Computed values

- YZn4 (Cmcm): DFT-r2SCAN distance to the convex hull 10 meV atom⁻¹, cohesion energy 2.36 eV per atom, N(EF) 0.38 per eV per atom, Sommerfeld constant without mass enhancement 4.45 mJ/(mol K²), mass density 6.59 g/cc
- yttrium chromium zinc carbide (Y2Cr4Zn3C3) (#15): DFT-r2SCAN distance to the convex hull 14 meV atom⁻¹, cohesion energy 4.37 eV per atom, N(EF) 0.38 per eV per atom, Sommerfeld constant without mass enhancement 10.8 mJ/(mol K²), mass density 6.27 g/cc
- intermetallic Ga5Al4 (#139): DFT-r2SCAN distance to the convex hull 105 meV atom⁻¹, cohesion energy 3.07 eV per atom, N(EF) 0.38 per eV per atom, Sommerfeld constant without mass enhancement 8.10 mJ/(mol K²), mass density 5.04 g/cc
- intermetallic Hf2VIr3 (#166): DFT-r2SCAN distance to the convex hull 37 meV atom⁻¹, cohesion energy 7.33 eV per atom, N(EF) 0.78 per eV per atom, Sommerfeld constant without mass enhancement 11.04 mJ/(mol K²), mass density 16.71 g/cc, formation energy with SOC -0.882 eV per atom
- LaGdTl6 (P4/mmm): DFT-r2SCAN distance to the convex hull 0.0 meV atom⁻¹, cohesion energy 2.92 eV per atom, N(EF) 0.51 per eV per atom, Sommerfeld constant without mass enhancement 9.68 mJ/(mol K²), mass density 11.39 g/cc, formation energy with SOC -0.408 eV per atom
- intermetallic MgCu5Ga2 (#123): DFT-r2SCAN distance to the convex hull 59 meV atom⁻¹, cohesion energy 3.46 eV per atom, N(EF) 0.24 per eV per atom, Sommerfeld constant without mass enhancement 4.48 mJ/(mol K²), mass density 7.70 g/cc
- RuIr2Ga4 (I4/mmm): DFT-r2SCAN distance to the convex hull 83 meV atom⁻¹, cohesion energy 4.96 eV per atom, N(EF) 0.32 per eV per atom, Sommerfeld constant without mass enhancement 5.18 mJ/(mol K²), mass density 12.01 g/cc, formation energy with SOC -0.382 eV per atom
- palladium bismuth antimonide (PdBiSb) (#216): r2SCAN+rVV10 distance to the convex hull 57 meV atom⁻¹, cohesion energy 3.50 eV per atom, N(EF) 0.27 per eV per atom, Sommerfeld constant without mass enhancement 1.92 mJ/(mol K²), mass density 9.79 g/cc, formation energy with SOC -0.189 eV per atom
- Ni5ZnP (P4/mmm): DFT-r2SCAN distance to the convex hull 5 meV atom⁻¹, cohesion energy 4.34 eV per atom, N(EF) 0.77 per eV per atom, Sommerfeld constant without mass enhancement 12.60 mJ/(mol K²), mass density 8.23 g/cc
- hafnium ruthenium germanide (Hf4Ru7Ge6) (#229): DFT-r2SCAN distance to the convex hull 22 meV atom⁻¹, cohesion energy 6.11 eV per atom, N(EF) 0.13 per eV per atom, Sommerfeld constant without mass enhancement 5.3 mJ/(mol K²), mass density 11.59 g/cc, formation energy with SOC -0.650 eV per atom
- nickel cobalt telluride (NiCo3Te8) (#166): r2SCAN+rVV10 distance to the convex hull 34 meV atom⁻¹, cohesion energy 3.50 eV per atom, N(EF) 0.40 per eV per atom, Sommerfeld constant without mass enhancement 11.3 mJ/(mol K²), mass density 7.37 g/cc, formation energy with SOC -0.174 eV per atom
- ErTiSi (P4/nmm): DFT-r2SCAN distance to the convex hull 0.0 meV atom⁻¹, N(EF) 0.41 per eV per atom, Sommerfeld constant without mass enhancement 2.91 mJ/(mol K²), mass density 6.70 g/cc, total magnetization excluding 4f moments 0.48 μB per formula unit